Calculated properties

crystal & symmetry & theory & result \\
\hline
BaSr₂Ca₂F₁₀ & I4/mmm & r2SCAN & ΔE(VB1–VB2) 0.00 eV \\
HfNiCuSi2 & I-4m2 & r2SCAN & density of states at the Fermi energy 0.24 per eV per atom \\